Simulation summary

r2SCAN meta-GGA predicts that a substitutional phosphorus impurity at the tin site (PSn) in a-Zn0.2Sn0.2O0.6 (site average, Fermi energy at the valence band maximum, relative to black phosphorus and gray tin) (remark: the same calculation in HSE06 failed its lab check; a learned potential made the glass) has a defect formation energy (q = +1) of -2.70 eV.
Boltzmann equation in PET-MAD, on a structure that the potential relaxed and DFT didn't gives Y2O2(O2) (space group C2/m) (temperature: 300) an average phonon thermal conductivity at 300 K from Boltzmann transport with an ML potential of 17.06 W m⁻¹ K⁻¹, a κph at 300 K along the most thermally conductive direction, from the BTE using a machine learning potential (MLP) of 18.71 W m⁻¹ K⁻¹, a smallest eigenvalue of κ_lat (ML potential, phonon BTE, T = 300 K) of 14.43 W m⁻¹ K⁻¹, a κL anisotropy (max/min) at 300 K from the phonon BTE with an ML potential of 1.30, an average isotopically pure lattice thermal conductivity at 300 K (BTE, machine-learning potential) of 17.07 W m⁻¹ K⁻¹ and a mean ratio of phonon linewidth to phonon frequency at 300 K from the Boltzmann equation with MLIP force constants of 1.17 %.
r²SCAN + SOC predicts that conduction-band electrons in Ca2BN2Cl (space group Pnma) has a Seebeck coefficient (1e+18 cm⁻³ doping, 300 K) of -392 uV/K, a Seebeck coefficient (1e+19 cm⁻³ doping, 300 K) of -203 uV/K, a Seebeck coefficient (1e+20 cm⁻³ doping, 300 K) of -65 uV/K and a Seebeck coefficient (1e+21 cm⁻³ doping, 300 K) of -51 uV/K.
r2SCAN meta-GGA predicts that RuAsO4 (space group I41md) (at a temperature of 600 K) has a 3rd-order/2nd-order force ratio in percent for thermal displacements with classical statistics of 17, a four-phonon percentage of the total scattering rate of heat-carrying phonons of 14 and a Wigner coherence term as a percentage of total κL of 10.
r2SCAN meta-GGA gives Mg8Al (space group I4/mmm) an unscreened Drude ħω_p of 6.99 eV, a minimum unscreened ħω_p over polarizations of 6.92 eV, a lowest plasmon energy ħω_pl of 11.40 eV, a −Re(ε)/Im(ε) at a wavelength of 633 nm of 2.9, an opaque-surface solar absorptance α_sol of 11 % and a luminous transmittance T_lum for a 10 nm thin film of 21 %.
r2SCAN meta-GGA predicts that LaAu2Zn5 (space group Immm) has a minimum Au–Zn interatomic distance of 2.54 angstrom and a minimum La–Au interatomic distance of 3.22 angstrom.
r2SCAN meta-GGA predicts that Y5ZnAl4 (space group P4/mmm) has an average Bader charge of Y of 1.37 e, an average Bader charge of Zn of -1.35 e and an average Bader charge of Al of -1.37 e.
Boltzmann equation in r²SCAN gives Mg2HgZnSb4 (space group P21) (temperature: 300) a r2SCAN BTE lattice thermal conductivity at 300 K, averaged over x, y and z of 0.63 W m⁻¹ K⁻¹, a worst-direction phonon thermal conductivity kph at 300 K (Boltzmann transport, r2SCAN) of 0.58 W m⁻¹ K⁻¹, a highest-to-lowest directional ratio of lattice thermal conductivity κl at 300 K obtained by solving the BTE with r2SCAN force constants of 1.19, a ⟨Γ/ω⟩ (phonon BTE, r2SCAN, 300 K) of 4.90 % and a fractional contribution of intermode tunnelling to κph at T = 300 K from the phonon Boltzmann equation in r2SCAN of 18.89 %.
r2SCAN meta-GGA gives VCo4Ga3 (space group Cmmm) (Cmmm order with 42% unlike pairs) a volumetric mass density of 8.805 g/cm^3, an average nearest-neighbor distance of 2.455 angstrom, a unit-cell edge length a of 5.708 angstrom, a b-axis lattice constant of 11.51 angstrom and a unit-cell edge length c of 5.694 angstrom.
TM predicts that Rh3Co (space group Pm-3m) has a magnetic moment per atom of 0.76 μ_B/atom.
r²SCAN+rVV10 predicts that ThSe2I2 (space group C2/m) has a single-crystal elastic constant C46 of -0.7 GPa.
PET-OMat-S (machine-learned potential) gives WSi2C3 (space group Imm2) (+0.75% strain applied along the [001] axis) (remark: without LO-TO splitting) a highest optical phonon frequency at Γ of 738 1/cm.
r2SCAN meta-GGA gives NbIr (space group P21/m) a single-crystal elastic constant C44 of 80.4 GPa, a single-crystal elastic constant C55 of 47.2 GPa, a single-crystal elastic constant C66 of 111 GPa, a single-crystal elastic constant C15 of 30.4 GPa, a single-crystal elastic constant C25 of 8.6 GPa and a single-crystal elastic constant C35 of 36.4 GPa.
DD-RSH-CAM gives O vacancy in AgVO3·H2O (space group Pnma) (site 4c at 0.45 0.25 0.84) an Ec − ε(+2/+1) of 3.96 eV.
r²SCAN+rVV10 with HSE06 band edges gives a substitutional oxygen impurity at the nitrogen site (ON) in C8H8Cu2N8 (space group P21/c) (Wyckoff 4e, x = 0.06, y = 0.2, z = 0.72) an unpaired-spin count for q = +1 of 0.00, an unpaired-spin count for q = 0 of 1 and an unpaired-spin count for q = -1 of 0.00.
HSE06 hybrid DFT gives a substitutional yttrium impurity at the lanthanum site (YLa) in a-La0.1818Hf0.1818O0.6364 (remark: this method failed its lab check; a learned potential made the glass; the carrier often lies away from the defect) a site-to-site standard deviation of the ε(+1/0) transition level relative to the valence band maximum of 0.14 eV and a site-to-site standard deviation of the ε(0/-1) transition level relative to the valence band maximum of 0.24 eV.
r2SCAN meta-GGA predicts that RhPt2Ag (space group P4/mmm) has an EFG tensor eigenvalue Vzz for Rh of -3.16 ×10²¹ V/m², a Rh quadrupolar asymmetry parameter ηQ of 0.00, an EFG tensor eigenvalue Vzz for Ag of -1.75 ×10²¹ V/m² and an Ag quadrupolar asymmetry parameter ηQ of 0.00.
r2SCAN meta-GGA predicts that La2MgPt3Ga4 (space group P-4m2) has a hyperbolic bandwidth of 0.00 eV and a ⟨ε2^inter⟩ (800–2500 nm) of 38.
r²SCAN+U gives K3CdNi2F9 (space group P-3m1) an energy above hull (E_hull) of 11 meV/atom and a volumetric mass density of 4.06 g/cm^3.
r²SCAN+rVV10 predicts that Ni6SiAs (space group P4/mmm) has a ΔHf of -0.30 eV atom⁻¹.
r2SCAN meta-GGA gives Y8NiCu2 (space group C2/m) an average Bader charge of Y of 1.03 e, an average Bader charge of Ni of -2.95 e and an average Bader charge of Cu of -2.63 e.
r2SCAN meta-GGA predicts that RhZn16Sn15As24N8 (space group P1) has a bulk elastic modulus of 76 GPa.
r2SCAN meta-GGA predicts that Ba2Nd2Fe4O11 (space group Cmmm) has an AFM transition temperature TN with 4f local moments omitted of 738 K, a TMF (4f moments excluded) of 1070 K, a Curie–Weiss temperature excluding 4f moments of -1050 K, a width of the magnon spectrum of 138 meV and a maximum magnon velocity v_max of 47 km/s.
r2SCAN meta-GGA predicts that Mg6PdAu5 (space group Immm) (remark: metallic, and in good metals electrons carry most of the heat) has a K/μ of 2.79, a P-wave velocity VP of 3.75 km/s, a transverse acoustic velocity of 1.85 km/s, a Debye velocity of 2.07 km/s, a Debye temperature (ΘD) of 239 K and a minimum lattice thermal conductivity κ_min of 0.62 W m⁻¹ K⁻¹.
r2SCAN meta-GGA gives the (110) surface of Pt3PdNi4 (space group P4mm) (5.7 Å film) a calculated bandgap energy of 0.00 eV.
r²SCAN+rVV10 gives amorphous Hf63Si27Ta10 oxide (remark: a learned potential made the glass) a harmonic specific heat at 100 K of 0.131 J/g·K, a harmonic specific heat at 150 K of 0.194 J/g·K, a harmonic specific heat at 200 K of 0.245 J/g·K, a harmonic specific heat at 250 K of 0.285 J/g·K, a harmonic specific heat at 300 K of 0.316 J/g·K and a harmonic specific heat at 400 K of 0.358 J/g·K.
r2SCAN meta-GGA gives HfTiN2 (space group I41/amd) (remark: metallic, and in good metals electrons carry most of the heat) an electron thermal conductivity ke at 300 K (WF law) of 28 W m⁻¹ K⁻¹, a K/μ of 1.57, a P-wave velocity VP of 7.21 km/s, a transverse acoustic velocity of 4.23 km/s, a Debye velocity of 4.69 km/s, a Debye temperature (ΘD) of 635 K and a minimum lattice thermal conductivity κ_min of 1.8 W m⁻¹ K⁻¹.
r²SCAN+rVV10 predicts that Ba2MgIn2As4 (space group C2/m) has an electron effective mass along the b axis of 0.21 m₀, an electron effective mass me* at 30° to [101] of 0.23 m₀ and an electron effective mass me* at 12° to [10−1] of 2.5 m₀.
r2SCAN meta-GGA gives Hf4PdZn3 (space group P4/mmm) a ΔHf of -0.31 eV atom⁻¹.
r²SCAN with HSE06 band edges gives interstitial Al in GaAl7O12 (space group R-3) an unpaired-spin count for q = +3 of 0.00, an unpaired-spin count for q = +2 of 1 and an unpaired-spin count for q = +1 of 0.00.
DFT (PBEsol) gives Na2Cu2SeTe (space group P-6m2) a lowest zone-centre optic mode frequency (negative when imaginary) of 44.72 1/cm.
r2SCAN meta-GGA gives La3YPt8 (space group R3m) an imaginary part of the interband dielectric function at 3 eV of 18 and an imaginary part of the interband dielectric function at 5 eV of 9.1.